First-principles data

Formula; Space group; Case; Method; Result
rock-salt MnO; No. 225; neutral O vacancy (VO); r2SCAN+U; net magnetic moment of the vacancy supercell relative to the pristine supercell 0.00 Bohr magnetons
tetragonal Bi4 In1 La2; No. 115; -; PBEsol with the coupling to phonons; γ 6.15 mJ/(mol K²)
cubic Pt1 Y1; No. 221; -; DFT (r2SCAN); "calculated density 11.17 g/cm³; D(EF) 0.512 per eV per atom"
hexagonal Hf1 N2 Ta1; No. 187; -; DFT (r2SCAN); average DOS within approximately ±0.2 eV of the Fermi level 0.316 states/eV per atom